DFT results

r2SCAN predicts that ZnRh$_2$Se$_4$ (Fd$\bar{3}$m, cubic) has an averaged LO-phonon energy E$_{LO}$ of 19 meV.

r²SCAN+rVV10 and r²SCAN gives rhombohedral CsGeCl3 (R3m) an averaged LO-phonon energy E$_{LO}$ of 25 meV.